First-principles data

hybrid DFT (HSE06) run on SrSc2F8 (space group C2/m), S replacing F, 4g site at (0, 0.26, 0) (remark: further charges may be stable) finished: E(+3/+1) - E_VBM = 3.21 eV, E_CBM - E(+3/+1) = 4.90 eV, E(+1/0) - E_VBM = 3.83 eV, E_CBM - E(+1/0) = 4.27 eV, E(0/-1) - E_VBM = 4.48 eV, E_CBM - E(0/-1) = 3.62 eV